{"compound": "LaRhSeO6", "space_group": "P312", "method": "r²SCAN", "cell volume (Z = 1) [Å³]": 115.4}
{"compound": "AcSbP", "space_group": "P4/nmm, No. 129", "method": "r²SCAN", "volume of the conventional unit cell (Z = 2) [Å³]": 176.2, "volume per atom [Å³]": 29.37}